Simulation summary

Calculations on orthorhombic GdCrO3 (space group Pnma, orthorhombic) with r2SCAN+U yield a hole mass along the a-axis of 3.8 m_0, a m*_h,∥c of 4.1 m_0 and a m_h* (∥ b) of 4.3 m_0.
With r2SCAN+SOC, we obtain for Tl2RaS2 (space group R-3m) a spin splitting ΔE_VB of 0.00 meV, a valence-band spin-splitting constant of 0.00 eV Å, a conduction band spin-splitting energy of 0.00 meV and a conduction-band spin-splitting constant α of 0.00 eV Å.
With r2SCAN, we obtain for Ca3Zn3Te2O12 garnet (600 K) a third-order force as a percentage of the second-order force for classical thermal displacements of 21, a four-phonon share of heat-carrying phonon scattering in per cent of 8 and a tunnelling contribution as a percentage of thermal conductivity of 35.
Calculations on CuZn3Al12 (space group P4/mmm) with r2SCAN yield a shear modulus G of 34.8 GPa, a Young's modulus of elasticity of 92.8 GPa, a ν of 0.33, a calculated density of 3.93 g cm⁻³, a bulk modulus B of 93.0 GPa and a universal anisotropic index of 0.02.
With TASK, we obtain for trigonal W2MoSe4Te2 (space group P3m1, trigonal) (+1.5% (0001) biaxial strain) an average electron effective mass of 0.42 m_0.
Calculations on tetragonal ordered BeTe0.5Se0.5 (space group I-42d, tetragonal) with HSE06 yield a theoretical electronic band gap of 3.0 eV.
With HSE06, we obtain for a (010) slab of triclinic In2CrTiF8 (space group P-1, triclinic) (top layer half a layer of In, then 2 F, from the bulk band edges) a surface ionization energy of 4.9 eV.
With r2SCAN, we obtain for Dion–Jacobson RbNaCa2Nb4O13 an average Rb Bader charge of 0.90 e, an average Na Bader charge of 0.91 e, an average Ca Bader charge of 1.66 e, an average Nb Bader charge of 2.87 e and an average O Bader charge of -1.28 e.
With r2SCAN, we obtain for hexagonal K2GeF6 (space group P6_3mc, hexagonal) a single-axis rms displacement u_rms (K, 0 K) of 0.064 Å, a single-axis rms displacement u_rms (Ge, 0 K) of 0.042 Å and a single-axis rms displacement u_rms (F, 0 K) of 0.071 Å.
With r2SCAN, we obtain for cubic Y4MgIr (space group F-43m, cubic) a bulk modulus B of 58 GPa.
With r2SCAN+SOC, we obtain for electrons in La2OS2 (space group P21/c) a maximum PF/τ at 300 K of 13 ×10¹⁰ W/(m K² s), a maximum PF/τ at 600 K of 23 ×10¹⁰ W/(m K² s) and a maximum PF/τ at 900 K of 26 ×10¹⁰ W/(m K² s).
Calculations on a (10-10) slab of hexagonal VIrGa (space group P-62m, hexagonal) (film thickness 18.6 Å) with r2SCAN+rVV10 (remark: doubtful: the cells may be in different spin or electronic states, so their differences needn't come from the stated change) yield a near-Fermi-level density of states (DOS, window half-width ≈ 0.2 eV) of 0.665 states/eV per atom.
With PET-OMat-S (machine-learned potential), we obtain for tetragonal Cu2HgTiS4 (space group I-42m, tetragonal) a formation energy from the elements of -0.6 eV per atom.
Calculations on a (110) slab of monoclinic ordered AgAlTe1.5Se0.5 (space group C2, monoclinic) (top layer Se, then Al, from the bulk band edges) with r2SCAN+rVV10 yield a surface electron affinity of 3.9 eV.
Calculations on LaCo13 (space group Fm-3c) with r2SCAN yield an absorptive part of the interband relative permittivity at 3 eV of 20 and an absorptive part of the interband relative permittivity at 5 eV of 5.2.
With r2SCAN, we obtain for BaTa2N4 (space group Cc) (remark: signs depend on the cell's orientation) a piezoelectric polarisation per unit strain, e31 of -0.14 C/m2, a piezoelectric polarisation per unit strain, e32 of -0.29 C/m2, a piezoelectric polarisation per unit strain, e33 of -0.95 C/m2 and a piezoelectric polarisation per unit strain, e35 of -0.11 C/m2.
With r2SCAN+U, we obtain for monoclinic FeMoO4 (space group P2/c, monoclinic) a magnetic moment of 0.0 μB per atom.
Calculations on La3Ir2Ga4 (space group C2/m) with r2SCAN yield an unscreened plasma energy of the conduction electrons of 3.36 eV, a minimum principal-axis bare plasma energy ħω_p,min of 2.61 eV, a lowest plasmon energy ħω_pl of 13.33 eV, a plasmonic figure of merit −ε′/ε″ at 633 nm of 0.33, a solar absorptance of an opaque sample of 41 % and a VLT (10 nm film) of 35 %.
Calculations on WMn2Pt (space group P4/mmm) with PBEsol yield a magnetic moment of 0.5 μB per atom.
Calculations on orthorhombic LaIrSb (space group Pnma, orthorhombic) with r2SCAN yield a DOS at the Fermi level (SOC included) of 0.59 per eV per atom.
With r2SCAN+rVV10, we obtain for monoclinic Pt2SnO6 (space group C2/m, monoclinic) an elastic constant C46 of 52.2 GPa.
With r2SCAN+rVV10 and r2SCAN, we obtain for monoclinic AgBi2O3F (space group P2_1/m, monoclinic) an average energy of the polar longitudinal-optic modes of 40 meV.
Calculations on tetragonal Ba4Bi2O (space group I4mm, tetragonal) with optB88-vdW yield a theoretical electronic band gap of 0.6 eV.
Calculations on amorphous B50Si50 oxynitride with 8% N with r2SCAN+rVV10 (remark: a learned potential made the glass) yield a longitudinal elastic wave speed of 5.10 km/s and a transverse speed of sound of 2.98 km/s.